Calculated properties

Calculations on tetragonal GeO2 with PBEsol yield a unit-cell volume (Z = 2) of 56.55 Å³ and a volume per atom of 9.425 Å³.

With PBEsol, we obtain for FePd4Co2Pt2 [C2/m, No. 12] a unit-cell volume of 245.0 Å³, a number of atoms in the cell of 18 and a volume per atom of 13.61 Å³.